We ran r2SCAN on Fe6GeSi (P4/mmm) and found that its electronic density of states at the Fermi level N(EF) is 0.72 per eV per atom.
We ran r²SCAN+rVV10 on NaSrAs (No. 189) and found that its u_rms of Na along c at 298 K is 0.118 angstrom, its u_rms of Na perpendicular to c at 298 K is 0.123 angstrom, its u_rms of Sr along c at 298 K is 0.105 angstrom, its u_rms of Sr perpendicular to c at 298 K is 0.104 angstrom, its u_rms of As along c at 298 K is 0.093 angstrom and its u_rms of As perpendicular to c at 298 K is 0.100 angstrom.
When NiIr2F9 (No. 150) is calculated with r²SCAN+U (remark: may be too low, without LO-TO splitting), the maximum phonon wavenumber is 655 cm^-1.
When Sr2Ge2Sb (No. 127) is calculated with r²SCAN+rVV10, the V/N is 28 Å³ per atom.